1. TiV$_{2}$O$_{4}$ in Fd$\bar{3}$m: r2SCAN+U shifted to the HSE06 gap direct absorption coefficient at 589 nm 0.00 per μm, theoretical maximum power conversion efficiency of a 0.5 μm thick solar cell from direct absorption 17.8 %
2. LiZrIrGe in F$\bar{4}$3m: r2SCAN shifted to the HSE06 gap direct absorption coefficient at 589 nm 0.00 per μm, theoretical maximum power conversion efficiency of a 0.5 μm thick solar cell from direct absorption 6.7 %
3. La4Ir6O19 in I23: r2SCAN shifted to the HSE06 gap direct absorption coefficient at 589 nm 34 per μm, theoretical maximum power conversion efficiency of a 0.5 μm thick solar cell from direct absorption 24.8 %
4. MgSc$_{2}$S$_{4}$ thiospinel: r2SCAN shifted to the HSE06 gap direct absorption coefficient at 589 nm 0.00 per μm, theoretical maximum power conversion efficiency of a 0.5 μm thick solar cell from direct absorption 5.3 %
5. Sr$_{2}$MnAmO$_{6}$ in Fm$\bar{3}$m: r2SCAN+U shifted to the HSE06 gap direct absorption coefficient at 589 nm 0.00 per μm, theoretical maximum power conversion efficiency of a 0.5 μm thick solar cell from direct absorption 5.4 %
6. Sr$_{8}$ON$_{4}$ in F$\bar{4}$3m: r2SCAN+rVV10 shifted to the HSE06 gap direct absorption coefficient at 589 nm 4.4 per μm, theoretical maximum power conversion efficiency of a 0.5 μm thick solar cell from direct absorption 23.3 %
7. BaSrNbWO$_{6}$ in F$\bar{4}$3m: r2SCAN+U shifted to the HSE06 gap direct absorption coefficient at 589 nm 44 per μm, theoretical maximum power conversion efficiency of a 0.5 μm thick solar cell from direct absorption 0.8 %
8. antiperovskite Mg3AsN in Pm-3m: r2SCAN shifted to the HSE06 gap direct absorption coefficient at 589 nm 0.00 per μm, theoretical maximum power conversion efficiency of a 0.5 μm thick solar cell from direct absorption 15.8 %
9. La$_{6}$Sb$_{4}$O$_{12}$Se$_{3}$ in Fd$\bar{3}$m: r2SCAN shifted to the HSE06 gap direct absorption coefficient at 589 nm 2.7 per μm, theoretical maximum power conversion efficiency of a 0.5 μm thick solar cell from direct absorption 20.7 %
10. SrEuMgWO$_{6}$ in F$\bar{4}$3m: r2SCAN shifted to the HSE06 gap direct absorption coefficient at 589 nm 30 per μm, theoretical maximum power conversion efficiency of a 0.5 μm thick solar cell from direct absorption 25.6 %